Calculated properties

GGA-PBEsol run on W4N3 in I4/mmm finished: unit-cell volume (Z = 2) = 153.0 Å³
r²SCAN run on cubic cesium lithium molybdate finished: unit-cell volume (28 atoms) = 595.8 Å³
GGA-PBEsol run on ordered Hf0.25Zr0.75WAg in I4mm finished: unit-cell volume = 425.1 Å³, number of atoms in the cell = 24
r²SCAN+rVV10 run on Tl(AsF6)F2 in P1 finished: unit-cell volume = 320.8 Å³, number of formula units Z = 2
DFT-LDA run on Sn2SeTe in Pmmn finished: unit-cell volume = 224.6 Å³, number of formula units Z = 2, volume per atom = 28.07 Å³
r²SCAN+rVV10 run on ScNiZn in Cmcm finished: unit-cell volume (12 atoms) = 181.1 Å³, volume per atom = 15.09 Å³
r²SCAN+U run on Tl2CrF6 in P-3m1 finished: unit-cell volume = 141.5 Å³, number of formula units Z = 1, volume per atom = 15.72 Å³
PET-OMat-S (machine-learned potential) run on ScNbCoSi2 in C2/m finished: unit-cell volume = 300.4 Å³, number of formula units Z = 4
GGA-PBE run on Mg3CTe in Pm-3m finished: unit-cell volume (5 atoms) = 91.00 Å³
r²SCAN+rVV10 run on stibnite antimony trisulfide finished: unit-cell volume (Z = 4) = 493.7 Å³
DFT-LDA run on 2H-SiGe finished: unit-cell volume = 83.64 Å³, number of formula units Z = 2
HSE run on Ti2ZrMoC4 in C2/m finished: unit-cell volume (16 atoms) = 170.2 Å³
r²SCAN+rVV10 run on KLiNiSe2 in I-4m2 finished: unit-cell volume = 216.1 Å³, number of formula units Z = 2
GGA-PBEsol run on NbV in Cmmm finished: unit-cell volume = 61.28 Å³, number of atoms in the cell = 4
HSE run on In3AsP2 in Cc finished: unit-cell volume (Z = 4) = 637.4 Å³
GGA-PBEsol run on InAu7Ge2 in I4/mmm finished: unit-cell volume = 371.0 Å³, number of formula units Z = 2